DFT results

With r2SCAN meta-GGA, we obtain for BaCuAl in P213 a real part of the dielectric constant at a wavelength of 633 nm of -5.9 and an optical dielectric constant (imaginary part, 633 nm) of 20.
Calculations on MoW2Ti3B4 in Amm2, #38 with r2SCAN meta-GGA yield a DOS(E_F) (with SOC) of 0.32 per eV per atom.